DFT results

crystal  space group  functional  result
Ir8Ni  I4/mmm  PBEsol  conventional cell volume (Z = 2) 247.6 Å³
AuInPd2  P4/mmm  PET-OMat-S (machine-learned potential)  conventional cell volume 69.16 Å³; number of atoms in the cell 4; volume per atom 17.29 Å³
ZrTa3Si8  Amm2  r2SCAN  volume of the conventional unit cell (Z = 2) 367.7 Å³
Ca4YPt5  P4/mmm  r2SCAN  unit cell volume (Z = 1) 209.7 Å³
YCo2In  Pmma  r2SCAN  volume of the unit cell (Z = 2) 145.2 Å³
RbSeS2  P1  PBEsol  unit cell volume (8 atoms) 232.3 Å³
Rb3KI8  Cm  rev-vdW-DF2  conventional cell volume 1193 Å³; number of atoms in the cell 24
Ta2O5  Cmmm  PBEsol  volume of the conventional unit cell (Z = 2) 193.5 Å³